Calculated properties

Formula & Space group & System & Method & Result \\
\hline
Ni3GeTe2 & P63/mmc & - & r²SCAN+rVV10 & net magnetization 0.00 μ_B/atom \\
BePdS2 & P42/mmc & temperature: 300, bands: hse06, carriers: holes, doping: 19 & strained cells' levels (r²SCAN, without spin-orbit coupling) & deformation potential E$_{def}$ of the valence band 0.9 eV \\
Cs$_2$W$_3$O$_9$(TeO$_3$) & P6$_3$ & - & r²SCAN & enthalpy of formation -2.19 eV atom⁻¹ \\
CsCl-type MgPd & Pm-3m & (110) surface & r²SCAN & surface energy per unit area 1.19 J/m^2 \\